Calculated properties

| Formula | Symmetry | Method | Remark | Result |
|---|---|---|---|---|
| CHf2N3Ta2 | P3m1 | SevenNet-l3i5 (machine-learned potential) | - | conventional cell volume (8 atoms) 91.87 Å³; volume per atom 11.48 Å³ |
| AuScSe2 | P-3m1 | PBEsol | - | unit-cell volume (4 atoms) 82.82 Å³ |
| rutile vanadium dioxide | P42/mnm | PBE | - | unit-cell volume (Z = 2) 59.85 Å³ |
| NpRb3Sb2Te6 | C2/m | r2SCAN+rVV10 | - | volume of the conventional unit cell 902.4 Å³; number of formula units Z 2 |
| NbO4Ti | I-4m2 | CHGNet 0.3.0 (machine-learned potential) | - | volume of the unit cell (12 atoms) 151.6 Å³; volume per atom 12.63 Å³ |
| ClCs2I4K3 | Immm | r2SCAN | - | unit cell volume 958.7 Å³; number of formula units Z 2; volume per atom 47.93 Å³ |
| GaI2Li | P21/m | r2SCAN+rVV10 | - | cell volume V 288.9 Å³; number of formula units Z 2; volume per atom 36.11 Å³ |
| 1T-PtSe2 | P-3m1 | r2SCAN+rVV10 | - | cell volume V (3 atoms) 63.76 Å³ |
| Ac2MnO4 | P42/ncm | r2SCAN+U | - | cell volume V 441.8 Å³; number of atoms in the cell 28; volume per atom 15.78 Å³ |
| LaLi2Au3 | P4/mmm | r2SCAN | doubtful: the cell isn't fully relaxed | cell volume (Z = 1) 114.3 Å³ |
| TiTaBi | P4/nmm | SevenNet-0 (machine-learned potential) | - | unit cell volume (6 atoms) 120.3 Å³ |
| PdPt2V | P4/mmm | SevenNet-0 (machine-learned potential) | - | unit cell volume (Z = 1) 59.98 Å³; volume per atom 14.99 Å³ |
| Ta3NbNi4Ga4 | P-43m | HSE06 | - | cell volume (12 atoms) 184.8 Å³ |
| lanthanum sulfide | R-3c | PET-OMat-S (machine-learned potential) | - | unit cell volume (hexagonal axes) 892.9 Å³; number of formula units Z 6 |
| zirconium disilicide | I4/mmm | WC | - | unit cell volume 97.86 Å³; number of atoms in the cell 6 |
| Al2SSe | P-6m2 | PET-MAD-S 1.6+D3(BJ) (machine-learned potential) | - | conventional cell volume 185.9 Å³; number of formula units Z 2 |
| Co4Fe6NiPd | C2/m | PBEsol | - | cell volume V 273.0 Å³; number of formula units Z 2; volume per atom 11.38 Å³ |
| GaGe5Sr10 | I422 | r2SCAN | - | unit cell volume 1069 Å³; number of atoms in the cell 32 |
| GaPPt5 | P4/mmm | PBEsol | - | unit cell volume (7 atoms) 104.1 Å³ |
| N3OS2Sc6 | C2/m | r2SCAN | - | unit cell volume 320.1 Å³; number of atoms in the cell 24; volume per atom 13.34 Å³ |
| I4PdSn | C2/c | r2SCAN+rVV10 | - | volume of the unit cell (24 atoms) 862.6 Å³ |
| W4Ti2C3Si3 | P3m1 | r2SCAN | - | unit cell volume 151.4 Å³; number of formula units Z 1 |
| titanium disulfide | P63mc | HSE06+D3 | - | cell volume V 118.1 Å³; number of formula units Z 2 |
| Li3MnPt4Sn4 | P-43m | HSE12s | not the ground state | unit cell volume 237.0 Å³; number of formula units Z 1 |